Calculated properties

Q: What does r²SCAN give for Ni4PdIn (F-43m)?
A: The magnetic moment per formula unit is 1.70 μB.

Q: What does r2SCAN+U+rVV10 give for eriochalcite (CuCl2·2H2O)?
A: The magnetic moment is 0.00 μB/formula unit.

Q: What does HSE06 give for bismuth aluminum oxide (BiAlO3) (Pcca, no. 54)?
A: The net magnetic moment is 0.00 μB/formula unit.

Q: What does PBEsol give for Mg2LaPrPt2In6 (Pmm2, no. 25) (remark: another spin order may be lower)?
A: The magnetic moment is 2.43 μB per formula unit.

Q: What does r²SCAN give for titanium iridium oxide (TiIr2O6) (P42/mnm, no. 136)?
A: The magnetic moment is 0.00 μB/formula unit.

Task: estimate the r²SCAN result for thallium cobalt fluoride (Tl2CoF4) (I4/mmm, no. 139).
Answer: net magnetic moment 0.00 μB/formula unit

Task: estimate the r²SCAN result for Ta2Cr2MoFe intermetallic (C2/m, no. 12) (remark: another spin order may be lower).
Answer: magnetic moment 3.67 μB/formula unit

Task: estimate the rev-vdW-DF2 result for nickelous bromide (R-3m, no. 166).
Answer: magnetic moment 0.00 μB/formula unit